Calculated properties

CoRhZnAl (F-43m); r2SCAN meta-GGA; relative change in magnetic moment per unit volumetric strain, (dM/M)/(dV/V) 2.23; bulk modulus of elasticity 169 GPa
C15H8Co2MoO8 (P-1); r²SCAN+rVV10; 3d orbital population per Co atom (occupied states) 7.7; occupied Co 3d band center relative to the valence band maximum -2.21 eV; 4d orbital population per Mo atom (occupied states) 5.0; occupied Mo 4d band center relative to the valence band maximum -2.46 eV; 1s orbital population per H atom (occupied states) 0.7; occupied H 1s band center relative to the valence band maximum -6.32 eV
Zn2CdHgS3Se (Pm); r²SCAN+D4; volume 23.0 Å^3/atom
Ba3TiTa2O9 (P-1); r²SCAN+U; Drude plasma energy ħΩ_p 0.32 eV; root-mean-square Fermi velocity 1.41 ×10⁵ m/s; resistivity–mean free path product (ρλ) 789 ×10⁻¹⁶ Ω m²; minimum plasma frequency 0.29 eV; plasma frequency along the direction where it is highest 0.34 eV; electrical resistivity times electron mean free path (ρ·λ) for transport along the best axis 615 ×10⁻¹⁶ Ω m²
RhPd3 (I4/mmm); r2SCAN meta-GGA; partial DOS of Rh 4d states at EF per eV and Rh atom 1.16; partial DOS of Pd 4d states at EF per eV and Pd atom 0.68
SrAuZn2In (I4mm); r2SCAN meta-GGA; reflectance at 450 nm 66 %; reflectance at 550 nm 68 %; reflectance at 633 nm 70 %; reflectance at 650 nm 69 %
Al8P5Sb3 (Amm2); PET-OMat-S (machine-learned potential); VRH shear modulus G 36.40 GPa; polycrystalline Young's modulus (Hill) 92.30 GPa; Poisson's ratio (Voigt–Reuss–Hill average) 0.268; HV (empirical estimate) 5.496 GPa; polycrystalline longitudinal elastic wave velocity vl 6.005 km/s; polycrystalline transverse sound velocity 3.381 km/s
Sn3Ge (P-4m2), dilute P solute; r2SCAN meta-GGA (remark: it replaces Sn); solution energy E_sol at solute saturation 0.44 eV; volume change ΔV -11.2 Å³ per solute atom
Ba2Pd4InAs3 (P-4m2); r2SCAN meta-GGA; partial DOS of Ba 5d states at EF per eV and Ba atom 0.52; partial DOS of Pd 4d states at EF per eV and Pd atom 0.43; partial DOS of In 5s states at EF per eV and In atom 0.11; partial DOS of In 5p states at EF per eV and In atom 0.66; partial DOS of As 4s states at EF per eV and As atom 0.049; partial DOS of As 4p states at EF per eV and As atom 0.66
Li2CuSbS4 (I-42m); r2SCAN meta-GGA; minimum copper–sulfur bond distance d_min 2.32 angstrom; minimum antimony–sulfur bond distance d_min 2.38 angstrom; minimum lithium–sulfur bond distance d_min 2.41 angstrom
LuThPd2 (Amm2); r2SCAN meta-GGA; width of the hyperbolic region 0.00 eV; average interband ε₂ between 800 and 2500 nm 38
TiNb3Al4 (Pmn21); r2SCAN meta-GGA; E_form -0.31 eV atom⁻¹